First-principles data

r²SCAN run on La2Rh4GeP3 in P-4m2 finished: crystallographic density D_x = 8.20 g/cm^3
r²SCAN run on Mn5Fe5Si6 (manganese iron silicide) in Amm2 finished: crystallographic density D_x = 6.24 g/cm^3, formation energy ΔE_cp relative to the most competing phases = 10 meV per atom, crystal binding energy relative to isolated atoms = 4.56 eV/atom, D(E_F) = 0.55 per eV per atom
r2SCAN+rVV10 run on BiSnGeO5 in P1 finished: crystallographic density D_x = 8.02 g/cm^3, formation energy ΔE_cp relative to the most competing phases = 69 meV per atom, crystal binding energy relative to isolated atoms = 4.71 eV/atom
r²SCAN run on SrHf2N3 in Immm finished: crystallographic density D_x = 10.14 g/cm^3, formation energy ΔE_cp relative to the most competing phases = 173 meV per atom, crystal binding energy relative to isolated atoms = 6.40 eV/atom, D(E_F) = 0.20 per eV per atom
r²SCAN run on LuFeO3 orthoferrite finished: crystallographic density D_x = 8.48 g/cm^3, formation energy ΔE_cp relative to the most competing phases = -6 meV per atom, crystal binding energy relative to isolated atoms = 6.25 eV/atom [measured: density = 8.46 g/cm³ (single crystal, X-ray density, X-ray diffraction)]
r²SCAN run on NaTi6O12 in C2/m, no spin finished: crystallographic density D_x = 3.66 g/cm^3, crystal binding energy relative to isolated atoms = 6.55 eV/atom, D(E_F) = 0.421 per eV per atom
r²SCAN run on SrAl2H2 (strontium aluminum hydride) in P-3m1 finished: crystallographic density D_x = 2.82 g/cm^3, formation energy ΔE_cp relative to the most competing phases = 29 meV per atom, crystal binding energy relative to isolated atoms = 3.10 eV/atom, D(E_F) = 0.05 per eV per atom
r²SCAN run on intermetallic NbCo4Au in F-43m finished: crystallographic density D_x = 11.3 g/cm^3